First-principles data

At the MACE-MPA-0+D3(BJ) (machine-learned potential) level, a two-dimensional crystal of Hf2 S8 Sn1 Ti1 (C2/m, No. 12) (2 layers) shows a cleaving energy of 0.41 J m⁻².
At the DFT (r2SCAN) level, F6 Pt1 Rb1 (P-1, No. 2) shows a depth of the opposite-spin VBM below the overall VBM of 0.21 eV and an E<sub>CBM</sub>(opposite spin) − E<sub>CBM</sub> of 3.23 eV.
At the DFT-LDA level, Rn (Fm-3m) (started as R-3m) shows a shear modulus (VRH average) of 3.27 GPa, a Young's modulus (Voigt–Reuss–Hill average) of 8.43 GPa, a C<sub>11</sub> of 9.31 GPa, a C<sub>12</sub> of 5.36 GPa and a C<sub>44</sub> of 4.59 GPa.
At the r2SCAN+U+rVV10 shifted to the HSE06 gap level, C<sub>6</sub>H<sub>20</sub>CuNiO<sub>16</sub> (P-1, No. 2) shows a long-wavelength refractive index of 1.55, an ε<sub>inf</sub> of 2.39, a real refractive index (589 nm) of 1.56, a Δn(λ → ∞) of 0.155, a birefringence Δn at 589 nm of 0.163 and a V-number of 71.
According to DFT (r2SCAN), Cu2 Sc7 Te2 (Imm2, No. 44) has a stiffness coefficient c<sub>44</sub> of 39.2 GPa, a stiffness coefficient c<sub>55</sub> of 43.5 GPa and a stiffness coefficient c<sub>66</sub> of 56.2 GPa.
At the r2SCAN+rVV10 shifted to the HSE06 gap level, Ag1 F6 H2 (C2/m, No. 12) shows a long-wavelength refractive index of 1.84, an ε<sub>inf</sub> of 3.38, a real refractive index (589 nm) of 1.96, a Δn(λ → ∞) of 0.230, a birefringence Δn at 589 nm of 0.224 and a direct absorption edge (α = 1 μm⁻¹) of 2.70 eV.
At the DFT (r2SCAN) level, Nb1 O4 Tl3 (Imm2, No. 44) (at 6 GPa) shows a total (electronic + ionic) dielectric constant of 17.0.
At the DFT (r2SCAN) level, Ag1 Ga4 Ir3 Sr2 (P-4m2, No. 115) shows an unscreened Drude ħω_p of 3.85 eV, a lowest principal unscreened plasma frequency of 3.01 eV, a lowest bulk plasmon energy of 12.91 eV, a quasi-static Q<sub>LSPR</sub> (−ε<sub>1</sub>/ε<sub>2</sub>) at 633 nm of 0.35, a total solar absorptance of an opaque surface of 36 % and a daylight transmittance of a 10 nm film of 28 %.
At the DFT (r2SCAN) level, Zn(AsF6)F (Imma) shows a shear modulus of 13.9 GPa, a tensile modulus of 33.3 GPa, a Poisson's ratio ν of 0.20, a density ρ of 3.58 g/cm^3, a bulk modulus under hydrostatic loading of 9.0 GPa and a universal anisotropy index A^U of 6.5.
According to hybrid DFT (HSE06), DyCo(CN)<sub>6</sub> (dysprosium hexacyanocobaltate(III)) (P6<sub>3</sub>/mmc, No. 194) (remark: 4f levels left out) has a theoretical electronic band gap of 6.11 eV.
According to r2SCAN+rVV10, Br1 Pb2 Sb1 (R-3m, No. 166) has a L* of 78, a CIELAB a* of 0.00, a b* value of -3 and a C* value in CIELAB color space of 3.
At the r2SCAN+rVV10 level, Sc3AsO6 (P-1) shows a mean atomic volume of 13.1 Å³/atom.
According to hybrid DFT (HSE06), In1 Si5 (P4/mmm, No. 123) has a lowest optical-branch frequency at the BZ center (negative for an imaginary mode) of 21.21 cm⁻¹.
According to r2SCAN+U, F6 Ni1 Pd1 Zn1 (P-31c, No. 163) has a stiffness coefficient c<sub>11</sub> of 164 GPa, a stiffness coefficient c<sub>12</sub> of 94.9 GPa, a stiffness coefficient c<sub>13</sub> of 85.3 GPa, a stiffness coefficient c<sub>33</sub> of 104 GPa, a stiffness coefficient c<sub>44</sub> of 49.5 GPa and a stiffness coefficient c<sub>15</sub> of 9.9 GPa.
According to DFT (r2SCAN), MgIrZnSi (P63mc) has a DOS(E<sub>F</sub>) of 0.17 per eV per atom.
At the hybrid DFT (HSE06) level, Cd1 Cs1 La1 S3 (Cmcm, No. 63) shows a theoretical electronic band gap of 3.52 eV.